Simulation summary

## Mn3CoMgO8 (#12)
r2SCAN+U results
density: 4.45 g/cm³

## InHf4N3 (#194), O atom occupying a N lattice site (site 2 of 2), site fraction 1/18
HSE12s results
DOS near E_F (about ±0.4 eV): 0.239 states/eV per atom